At the r²SCAN+rVV10 level, Fm-3m SrO(100) on Pm-3m Sr3BiN(110), fit 2 shows an ideal work of separation of 0.522 J/m2, a smallest cross-interface atomic separation of 2.53 Å and an interface dipole Δ of -0.505 eV.

According to r²SCAN+rVV10, monoclinic yttrium orthosilicate (111̄) grown on monoclinic hexaindium heptasulfide (001) has an ideal work of separation of 0.68 J/m2, a smallest cross-interface atomic separation of 2.15 Å and an interface dipole Δ of -1.12 eV.

At the r²SCAN+rVV10 level, Fd-3m LaRh2(111) on P-3m1 Ge2As2Te5(0001) (remark: this method failed a lab check: work of separation) shows an ideal work of separation of 1.67 J/m2.

According to r²SCAN+rVV10, the tin(100)/SnO2-terminated barium stannate (001) (cubic perovskite type) interface (remark: this method failed a lab check: a work of adhesion's change between two substrates) has an ideal work of separation of 1.03 J/m2, a work of adhesion Wad (at most 2γ_metal) of 1.03 J/m2 and a wetting angle of 43.3 °.

At the r²SCAN+rVV10 level, tetragonal tin(110) grown on rhombohedral barium hexafluorotitanate (112̄0) (remark: this method failed a lab check: work of separation) shows an ideal work of separation of 0.225 J/m2.

According to r²SCAN+rVV10, the tungsten(110)/hafnium oxide (111) (baddeleyite structure) interface (remark: this method failed a lab check: a work of adhesion's change between two substrates) has an ideal work of separation of 1.75 J/m2, a work of adhesion Wad (at most 2γ_metal) of 1.75 J/m2 and a wetting angle of 124 °.

According to r²SCAN+rVV10, the tantalum(110)/ditungsten carbide (111) (ζ-Fe2N type) interface (remark: this method failed its lab check) has an ideal work of separation of 4.50 J/m2, a work of adhesion Wad (at most 2γ_metal) of 4.50 J/m2 and a wetting angle of 55 °.

According to r²SCAN+rVV10, orthorhombic Cu₂MgSiS₄(110) grown on rhombohedral strontium nitride bromide (101̄1) has an ideal work of separation of 0.61 J/m2, a smallest cross-interface atomic separation of 2.01 Å and an interface dipole Δ of 0.85 eV.

At the r²SCAN+rVV10 level, the copper(001)/iridium oxide (100) (rutile type) interface shows an ideal work of separation of 2.63 J/m2, a work of adhesion Wad (at most 2γ_metal) of 2.63 J/m2, a wetting angle of 72 ° and an interlayer distance at the interface of 1.50 Å.

According to r²SCAN+rVV10, hexagonal palladium silicide (101̄0) grown on cubic beryllium sulfide (110) (remark: this method failed a lab check: work of separation) has an ideal work of separation of 0.738 J/m2.

At the r²SCAN+rVV10 level, the bismuth(0001)/yttrium disilicate (110) (thortveitite type) interface (remark: this method failed a lab check: a work of adhesion's change between two substrates) shows an ideal work of separation of 0.330 J/m2, a work of adhesion Wad (at most 2γ_metal) of 0.335 J/m2 and a wetting angle of 85.6 °.

According to r²SCAN+rVV10, P63/mmc Pr(0001) on Pnma Cr3C2(001) has an ideal work of separation of 2.91 J/m2, a smallest cross-interface atomic separation of 2.63 Å and a contact potential difference Φ(Pr) − Φ(Cr₃C₂) of -1.48 eV.

According to r²SCAN+rVV10, the copper(111)/indium oxide (110) (bixbyite structure) interface (remark: this method failed a lab check: a work of adhesion's change between two substrates) has an ideal work of separation of 1.53 J/m2, a work of adhesion Wad (at most 2γ_metal) of 1.53 J/m2 and a wetting angle of 100 °.

According to r²SCAN+rVV10, cubic radium(100) grown on triclinic HZO(001) [baddeleyite (001)] (remark: this method failed a lab check: work of separation) has an ideal work of separation of 0.92 J/m2.

According to r²SCAN+rVV10, cubic strontium oxide (100) grown on cubic boron nitride (100) has an ideal work of separation of 3.76 J/m2, a smallest cross-interface atomic separation of 1.46 Å and an interface dipole Δ of -4.75 eV.

According to r²SCAN+rVV10, Fm-3m PbSe(100) on P42/mnm TiO2(100) has an ideal work of separation of 0.342 J/m2, a smallest cross-interface atomic separation of 2.90 Å and an interface dipole Δ of -0.818 eV.

According to r²SCAN+rVV10, Pnma Co2Si(100) on R-3c Ni3C(11-23) has an ideal work of separation of 4.35 J/m2, a smallest cross-interface atomic separation of 1.84 Å and a contact potential difference Φ(Co₂Si) − Φ(Ni₃C) of -1.31 eV.

At the r²SCAN+rVV10 level, Fm-3m Ca(111) on P63mc ZnO(10-10), fit 4 (remark: this method failed a lab check: work of separation) shows an ideal work of separation of 2.04 J/m2.

According to r²SCAN+rVV10, tetragonal InGaAs₂(112) [zincblende (110)] grown on cubic zinc gallate (110) has an ideal work of separation of 1.21 J/m2, a smallest cross-interface atomic separation of 1.95 Å and an interface dipole Δ of -0.426 eV.

At the r²SCAN+rVV10 level, tetragonal molybdenum dioxide (100) grown on tetragonal yttrium disilicide (001) shows an ideal work of separation of 1.95 J/m2, a smallest cross-interface atomic separation of 1.64 Å and a contact potential difference Φ(MoO₂) − Φ(YSi₂) of 1.69 eV.

According to r²SCAN+rVV10, tetragonal HfSiS(001) grown on hexagonal magnesium boron nitride (101̄2) (remark: this method failed a lab check: work of separation) has an ideal work of separation of 1.15 J/m2.

According to r²SCAN+rVV10, cubic calcium selenide (100) grown on trigonal Ba₅Ta₄O₁₅(0001) has an ideal work of separation of 0.47 J/m2, a smallest cross-interface atomic separation of 2.27 Å and an interface dipole Δ of 1.71 eV.

At the r²SCAN+rVV10 level, P-4m2 Si3Ge(112) [diamond structure (110)] on Pnnm RuSb2(110) shows an ideal work of separation of 1.54 J/m2, a smallest cross-interface atomic separation of 2.52 Å and an interface dipole Δ of 0.53 eV.

According to r²SCAN+rVV10, Rh(111) on PbF2(111) (fluorite structure) (remark: this method failed a lab check: a work of adhesion's change between two substrates) has an ideal work of separation of 0.89 J/m2, a work of adhesion Wad (at most 2γ_metal) of 0.89 J/m2 and a wetting angle of 132 °.

At the r²SCAN+rVV10 level, VAgP₂S₆ (2L) (remark: this method failed a lab check: work of separation) shows a W_sep of 0.253 J/m2.

At the r²SCAN+rVV10 level, I4/mmm Gd2BiO2(001) on Fm-3m PbS(100) (remark: this method failed a lab check: work of separation) shows an ideal work of separation of 2.46 J/m2.

According to r²SCAN+rVV10, tetragonal titanium aluminide (110) grown on cubic silver chloride (100) (remark: this method failed a lab check: work of separation) has an ideal work of separation of 1.80 J/m2.

At the r²SCAN+rVV10 level, cubic ScRh₃(111) grown on hexagonal zinc(0001) shows an ideal work of separation of 3.29 J/m2, a smallest cross-interface atomic separation of 2.58 Å and a contact potential difference Φ(ScRh₃) − Φ(Zn) of 0.14 eV.

According to r²SCAN+rVV10, hexagonal molybdenum ditelluride (0001) grown on trigonal magnesium chloride (0001) has an ideal work of separation of 0.238 J/m2, a smallest cross-interface atomic separation of 3.97 Å and an interface dipole Δ of 0.181 eV.

According to r²SCAN+rVV10, cubic Ni₃Ge(100) grown on tetragonal dimolybdenum boride (001) has an ideal work of separation of 6.66 J/m2, a smallest cross-interface atomic separation of 2.08 Å and a contact potential difference Φ(Ni₃Ge) − Φ(Mo₂B) of 0.06 eV.

According to r²SCAN+rVV10, cubic calcium sulfide (100) grown on trigonal tellurium(101̄0) has an ideal work of separation of 0.304 J/m2, a smallest cross-interface atomic separation of 3.16 Å and an interface dipole Δ of -0.288 eV.

At the r²SCAN+rVV10 level, hexagonal gallium nitride (112̄0) grown on cubic boron nitride (110) shows an ideal work of separation of 0.742 J/m2, a smallest cross-interface atomic separation of 1.56 Å and an interface dipole Δ of -0.647 eV.